First-principles data

compound & symmetry & theory & remark & result \\
\hline
Mo2MnS2Se4 & P3m1 & r2SCAN+rVV10 & not the ground state & volume of the conventional unit cell (Z = 1) 183.9 Å³; volume per atom 20.43 Å³ \\
Ag2Li2SeTe & #187 & r²SCAN & - & volume of the conventional unit cell 127.4 Å³; number of formula units Z 1 \\